r²SCAN gives YbMnSb2 in P4/nmm a ρλ figure of merit along the worst transport axis of 635 ×10⁻¹⁶ Ω m².

r²SCAN gives TaNb14Au in P4/mmm a ρλ figure of merit along the worst transport axis of 7.59 ×10⁻¹⁶ Ω m².

r²SCAN predicts that Sc2Pd3Al in P-3m1 has a ρλ figure of merit along the worst transport axis of 12.7 ×10⁻¹⁶ Ω m².